formula; symmetry; theory; magnetic moment [μB per formula unit]
MgMnVP2O8F2; P-1, No. 2; r2SCAN+U; 0.00